Simulation summary

Hole self-trapping in KNaSmTaO5 (P4/nmm, tetragonal) was studied in DFT (r2SCAN), where its self-trapping energy EST equals 0.81 eV, its height of the level above the top of the valence band equals 2.63 eV and its distortion energy E_dist equals 1.82 eV.
A self-trapped electron in HfGe2O6 (C2/c) was studied in DFT (r2SCAN), where its self-trapping energy EST equals 0.24 eV, its trap level below the conduction band edge equals 2.45 eV, its distortion energy E_dist equals 2.21 eV and its hopping barrier equals 0.24 eV.